LDA run on KBaSF in P4/nmm finished: unit cell volume (8 atoms) = 188.6 Å³, volume per atom = 23.58 Å³
r²SCAN run on KIr2B in P4/mmm finished: cell volume = 89.72 Å³, number of atoms in the cell = 4
r²SCAN run on Ta2NbV3Ge4 in Amm2 finished: cell volume V (20 atoms) = 305.8 Å³, volume per atom = 15.29 Å³
LDA run on LaHgSi in P6_3/mmc finished: unit cell volume (Z = 2) = 141.1 Å³
PET-OMat-S (machine-learned potential) run on Fe2CoNi in Pmmm finished: cell volume V (Z = 1) = 41.64 Å³, volume per atom = 10.41 Å³
GGA-PBEsol run on Ta5NbSi4 in P4/m finished: cell volume V = 155.0 Å³, number of formula units Z = 1
GAM run on Cs4AuBr3 in Cmmm finished: volume of the conventional unit cell (16 atoms) = 825.4 Å³, volume per atom = 51.58 Å³
r²SCAN run on Pt2AlCrO8 in Immm finished: volume of the unit cell (Z = 2) = 239.8 Å³
PET-OMAD-S (machine-learned potential) run on Li2InSn in Fm-3m finished: volume of the conventional unit cell = 303.6 Å³, number of formula units Z = 4
GGA-PBEsol run on Gd2TiN3 in Immm finished: conventional cell volume (12 atoms) = 153.7 Å³
r²SCAN run on MnCo2Pt in Fm-3m finished: volume of the unit cell = 207.7 Å³, number of atoms in the cell = 16, volume per atom = 12.98 Å³
r²SCAN run on hexagonal-diamond Ge finished: cell volume V = 91.29 Å³, number of atoms in the cell = 4
r²SCAN run on Cd3Al2Ge3O12 garnet finished: cell volume (Z = 8) = 1768 Å³, volume per atom = 11.05 Å³
r²SCAN+U run on La2MoO5 in P4/m finished: unit-cell volume (Z = 8) = 982.4 Å³
PET-OMAD-S (machine-learned potential) run on CdHgSSe in R3m finished: cell volume V (hexagonal axes) = 320.4 Å³, number of formula units Z = 3
r²SCAN run on AgZnPO4 in P2_1/c finished: cell volume V = 393.1 Å³, number of atoms in the cell = 28, volume per atom = 14.04 Å³
GGA-PBEsol run on WGeO4 in P-421m finished: unit cell volume = 125.8 Å³, number of atoms in the cell = 12
r²SCAN run on CsCNSe in Pnma finished: volume of the conventional unit cell (16 atoms) = 453.2 Å³
GGA-PBEsol run on Co2PtCu4 in P1 finished: volume of the unit cell (7 atoms) = 81.87 Å³, volume per atom = 11.70 Å³
Stillinger-Weber (force field) run on Cd2ZnSeTe2 in C222 (remark: doubtful: it relaxed to a cell whose proportions differ from the given one's by over 8%) finished: cell volume (Z = 2) = 335.1 Å³
AM05 run on CaPd2Si2 in I4/mmm finished: unit cell volume (10 atoms) = 170.0 Å³, volume per atom = 17.00 Å³
GGA-PBEsol run on K4RuO4 in C2/m finished: conventional cell volume (Z = 2) = 334.3 Å³, volume per atom = 18.57 Å³
r²SCAN run on Cu2ZnO2 in P2_12_12 finished: unit cell volume (80 atoms) = 1001 Å³
r²SCAN+rVV10 run on Ac2TeSe in R-3m finished: unit cell volume (hexagonal axes, 12 atoms) = 409.2 Å³
LDA run on beta-WSi2 finished: unit cell volume (Z = 3) = 118.7 Å³
HSEsol run on ordered Na0.5Li0.5AlTe2 in I4 finished: conventional cell volume = 446.6 Å³, number of atoms in the cell = 16, volume per atom = 27.91 Å³
r²SCAN run on Nb3W5 in C2 finished: unit cell volume (16 atoms) = 264.9 Å³
r²SCAN run on LiPb in P4/mmm finished: unit-cell volume (2 atoms) = 44.51 Å³, volume per atom = 22.25 Å³
LDA run on ordered ZnS0.5Se0.5 in P-4m2 finished: volume of the unit cell = 79.78 Å³, number of atoms in the cell = 4
GGA-PBEsol run on TaV2Mo5 in I4/mmm finished: unit cell volume (16 atoms) = 239.1 Å³
GGA-PBE run on GeSiCSn in Pmm2 finished: unit cell volume = 73.86 Å³, number of atoms in the cell = 4, volume per atom = 18.46 Å³
r²SCAN run on Pd8AsP2 in Cm finished: volume of the conventional unit cell (Z = 2) = 330.4 Å³, volume per atom = 15.02 Å³